DFT results

| formula | symmetry | case | observed | functional | remark | net magnetic moment μ [μ_B/atom] |
|---|---|---|---|---|---|---|
| La2Co5Ga4 | Fmmm | - | - | r²SCAN | - | 0.33 |
| La4MnSe7 | Cm | - | - | r²SCAN+rVV10 | - | 0.00 |
| orthorhombic TlHgAsS$_3$ | Cmce | - | - | r²SCAN+rVV10 | - | 0.00 |
| rhombohedral Mg$_4$VO$_5$ | R$\bar{3}$m | - | - | r²SCAN+U | - | 0.00 |
| tetragonal MnGaSi | P4/mmm | - | - | r²SCAN | - | 0.70 |
| trigonal IrO$_2$ | P$\bar{3}$m1 | - | - | r²SCAN+rVV10 | the magnetic order is undecided | 0.13 |
| monoclinic MnPd$_8$As$_2$ | Cm | - | - | r²SCAN | - | 0.00 |
| KBe2MoF8 | R-3 | - | - | r²SCAN+U | - | 0.25 |
| monoclinic La$_8$CoIn$_2$ | C2/m | - | - | r²SCAN | - | 0.00 |
| monoclinic Ag$_2$ZnSiSe$_4$ | Pc | - | - | r²SCAN+rVV10 | - | 0.00 |
| triclinic CeHf$_7$O$_{16}$ | P1 | - | - | r²SCAN | - | 0.00 |
| cubic Cd$_8$Te$_7$Se | F$\bar{4}$3m | - | - | r²SCAN+rVV10 | - | 0.00 |
| tetragonal UOs$_4$B$_4$ | I4$_1$/acd | - | - | r²SCAN | - | 0.00 |
| TlSe-type TlInS$_2$ | - | - | - | r²SCAN | - | 0.00 |
| Ca2Cu2Si | C2/c | - | - | r²SCAN | - | 0.00 |
| rhombohedral KAmPo$_2$ | R$\bar{3}$m | - | - | r²SCAN+rVV10 | - | 0.00 |
| orthorhombic EuO(NO$_3$) | Aem2 | - | - | r²SCAN+rVV10 | the magnetic order is undecided | 1.00 |
| monoclinic Na$_3$CrH$_6$ | C2/m | -1% isotropic strain within the (001) plane | - | r²SCAN | - | 0.30 |
| Na6Tl3In | P21/m | - | - | r²SCAN | - | 0.00 |
| orthorhombic Hf$_3$GaN | Cmcm | - | - | r²SCAN | - | 0.00 |
| hexagonal PuSi$_2$ | P6/mmm | - | - | r²SCAN | - | 0.00 |
| AgAlF5 | Immm | - | - | r²SCAN | - | 0.00 |
| tetragonal ThGeO$_4$ | I4$_1$/a | - | - | r²SCAN | - | 0.00 |
| tetragonal Co$_3$Ni$_2$ | P4/mmm | +2.25% (110) biaxial strain, out-of-plane dimension fixed | unstrained Co0.6Ni0.4 (alloy, Fm-3m): saturation moment per atom 1.33 μB | GGA-PBEsol | - | 1.27 |